- NaCu3O4 (Pm-3n, No. 223): r²SCAN+U cell volume V (Z = 2) 159.5 Å³, volume per atom 9.970 Å³
- TaNb3V4O20 (Pm, No. 6): r²SCAN+rVV10 cell volume V 458.4 Å³, number of atoms in the cell 28, volume per atom 16.37 Å³
- AlB3N4 (Imm2, No. 44): PBE+D3(BJ) cell volume V (Z = 2) 164.5 Å³
- YTaO4 (I41/amd, No. 141): PBEsol cell volume V 347.1 Å³, number of atoms in the cell 24
- InSc3N4 (R3m): PBEsol cell volume V (hexagonal axes) 348.9 Å³, number of formula units Z 3
- KNaTeBrCl5 (P1, No. 1): r2SCAN cell volume V (Z = 1) 288.9 Å³, volume per atom 32.10 Å³
- SnWO5 (I4mm, No. 107): PET-MAD-S 1.6 (machine-learned potential) cell volume V 258.3 Å³, number of atoms in the cell 14, volume per atom 18.45 Å³
- Sb2Ti4O11 (C2/m, No. 12): MACE-MPA-0 (machine-learned potential) cell volume V (34 atoms) 429.1 Å³, volume per atom 12.62 Å³
- NbZr3Si4 (Pmmm, No. 47): PBEsol cell volume V 138.8 Å³, number of formula units Z 1
- CoPd5 (P-6m2, No. 187): PBEsol cell volume V (Z = 1) 84.14 Å³
- UFe5Si3 (P4/mmm): PBEsol (remark: doubtful) cell volume V (9 atoms) 111.8 Å³
- VIBr (Pnma): r2SCAN cell volume V 345.8 Å³, number of atoms in the cell 12
- ScLuO3 (C2/m): MACE-MPA-0+D3(BJ) (machine-learned potential) cell volume V 240.3 Å³, number of atoms in the cell 20
- Ca2Ni3P4 (P-4m2, No. 115): PET-OMat-S (machine-learned potential) cell volume V 139.5 Å³, number of formula units Z 1
- In2UBr4F2 (C2/m, No. 12): r²SCAN+rVV10 cell volume V (18 atoms) 510.1 Å³
- In3As2Sb (Immm): LDA cell volume V (Z = 2) 282.5 Å³, volume per atom 23.54 Å³
- Ti2Pd2GaSb (Ama2): PBEsol cell volume V (48 atoms) 873.0 Å³, volume per atom 18.19 Å³
- Hf15PdSi16 (Cm, No. 8): r2SCAN cell volume V (64 atoms) 1081 Å³
- HfTiAu10Zn8 (I4/mmm, No. 139): PBEsol cell volume V 632.0 Å³, number of atoms in the cell 40
- Cu2Al (Cmmm, No. 65): r²SCAN+rVV10 cell volume V 147.0 Å³, number of atoms in the cell 12
- Na2Ba6BiSbO12 (R-3, No. 148): MACE-MPA-0 (machine-learned potential) cell volume V (hexagonal axes) 1169 Å³, number of formula units Z 3, volume per atom 17.71 Å³
- Ir2CdGa (Cmmm): PET-OMat-S (machine-learned potential) cell volume V 125.2 Å³, number of formula units Z 2, volume per atom 15.65 Å³
- CsZn2BO3Cl2 (R32, No. 155): r2SCAN cell volume V (hexagonal axes, Z = 3) 624.4 Å³
- ZnIn2TeSe3 (P1, No. 1): r²SCAN+rVV10 cell volume V (7 atoms) 199.4 Å³
- NiZnSn8 (C222, No. 21): PBE cell volume V (Z = 2) 497.1 Å³
- RbBaCrCl6 (P-31c): r²SCAN+U+rVV10 cell volume V (18 atoms) 556.0 Å³
- TlPtPO6 (P312, No. 149): PBEsol cell volume V 99.36 Å³, number of atoms in the cell 9
- CeAg3Bi2 (P-3m1): PBEsol cell volume V (Z = 1) 140.8 Å³
- Nb8Pt (Fmmm, No. 69): MACE-MPA-0 (machine-learned potential) cell volume V (36 atoms) 642.0 Å³, volume per atom 17.83 Å³
- NbCu2 (Immm): PBEsol cell volume V (Z = 2) 80.83 Å³
- GaAl5Sb6 (C222, No. 21): rev-vdW-DF2 cell volume V (Z = 2) 723.2 Å³, volume per atom 30.13 Å³
- KCd2GaSe4 (I-4): PBEsol cell volume V (Z = 2) 472.2 Å³